Computed values

With r2SCAN meta-GGA, we obtain for tetragonal pentatungsten trisilicide a pressure coefficient of the highest-frequency mode of 3.3 cm-1/GPa, a −d ln ω_max/d ln V of 2.01, a minimum mode Grüneisen parameter γ_min (ω ≥ 50 cm-1) of 1.47 and a bulk modulus of elasticity of 287 GPa.
With r2SCAN with HSE06 band edges, we obtain for a Ga antisite on the Ag site (GaAg) in Ag₂GaBO₄ (I4̄, No. 82) (2a site (0, 0, 0), in equilibrium with the host's decomposition products) (remark: further charges may be stable) an energy of formation for net charge +2 with the electron chemical potential at the VBM of 0.51 eV, an energy of formation for net charge +1 with the electron chemical potential at the VBM of 2.44 eV and an energy of formation for net charge 0 with the electron chemical potential at the VBM of 4.48 eV.
Calculations on Tl₂TiW₃O₁₂ (C2, No. 5) with r2SCAN meta-GGA yield a distance between the nearest tungsten and oxygen atoms of 1.78 Å, a distance between the nearest titanium and oxygen atoms of 1.92 Å and a distance between the nearest thallium and oxygen atoms of 2.62 Å.
With r2SCAN meta-GGA, we obtain for Mg₂GaSbN₄ (Pmn2₁, No. 31) a B_0 of 143 GPa.